Simulation summary

## FeRh3AlGa (#139)
r2SCAN results
unit cell volume (24 atoms): 320.5 Å³

## TlAg2InCl6 (#148)
PBEsol results
volume of the conventional unit cell (hexagonal axes, 30 atoms): 847.2 Å³
volume per atom: 28.24 Å³